Simulation summary

Formula	Space group	Method	Result
Cu<sub>4</sub>Br<sub>3</sub>Cl	#215	DFT (r2SCAN)	cell volume 173.8 Å³; number of formula units Z 1
SrO2	I4/mmm	DFT-PBE	cell volume 86.58 Å³; number of atoms in the cell 6
Mo<sub>6</sub>Ni<sub>7</sub> intermetallic	#166	EAM (force field)	unit cell volume (hexagonal axes, 39 atoms) 523.1 Å³; volume per atom 13.41 Å³
K<sub>6</sub>Au<sub>2</sub>SiO<sub>4</sub>	#216	r2SCAN+rVV10	unit cell volume 1278 Å³; number of formula units Z 4